[r2SCAN meta-GGA] Hg1 K2 S1 Se3 Si1 (space group Cm): formation energy = -0.88 eV/atom
[r2SCAN meta-GGA] Cu-Au-Zn compound Cu5AuZn4 (space group P4/mmm): absorption of a small sphere in water (400 to 700 nm) = 28 μm²/μm³, absorption of a small sphere in water (700 to 1350 nm) = 1.0 μm²/μm³
[r2SCAN meta-GGA] C1 Ge2 Ti2 Y2 (space group I4/mmm): electrons per atom (filled shells, Y 4d) = 2.1, band centre from the Fermi level (filled shells, Y 4d) = -2.59 eV, electrons per atom (filled shells, Ti 3d) = 2.8, band centre from the Fermi level (filled shells, Ti 3d) = -2.49 eV, electrons per atom (filled shells, Ge 4s) = 1.4, band centre from the Fermi level (filled shells, Ge 4s) = -8.86 eV
[r2SCAN+rVV10] SnSbSe2Br (space group P21/m): mean Bader charge (Sn) = 0.96 e, mean Bader charge (Sb) = 1.10 e, mean Bader charge (Se) = -0.77 e, mean Bader charge (Br) = -0.53 e
[r2SCAN meta-GGA] K4Er(P3O9)2Cl·3H2O (space group P63/m): mean Bader basin volume (K) = 20.5 Å³, mean Bader basin volume (Er) = 12.1 Å³, mean Bader basin volume (H) = 1.8 Å³, mean Bader basin volume (P) = 2.9 Å³, mean Bader basin volume (O) = 16.3 Å³, mean Bader basin volume (Cl) = 37.6 Å³
[r2SCAN meta-GGA] Ti3TaC2 (titanium tantalum carbide) (space group R-3m): resistivity times mean free path along worst axis = 13.1 ×10⁻¹⁶ Ω m²
[r2SCAN meta-GGA] Fe-Ga-Al compound FeGa2Al (space group P-421m): density = 5.98 g/cm³, energy above competing phases = -3 meV/atom, cohesive energy = 3.63 eV/atom
[PET-OMAD-S (machine-learned potential)] Hf4SbAs2P (space group P-6m2), Ga substituting for Sb, 1 in 4: substitution energy = 0.64 eV